r²SCAN gives thorium nitride chloride (No. 129) an electron Frohlich coupling of 2.06, an electron polaron binding of 101 meV, an electron polaron mass of 1.1 m_e, a hole Frohlich coupling of 3.00, a hole polaron binding of 145 meV and a mean longitudinal polar phonon of 48 meV.

DD-RSH-CAM gives a substitutional N impurity at the S site (N_S) in AgInTeS (No. 9) a transition level above valence band (0/-1) of 0.36 eV and a transition level below conduction band (0/-1) of 1.07 eV.

GGA-PBEsol gives cadmium silicon phosphide (No. 122) a formation energy of -0.21 eV/atom. When CdSiP2 (I-42d) is measured, the formation enthalpy is -108.8 kJ/mol.

r²SCAN predicts that Er2(SO4)3 (No. 60) has a hole mass (along b) of 7.8 m_e, a hole mass (along c) of 10 m_e and a hole mass (along a) of 18 m_e.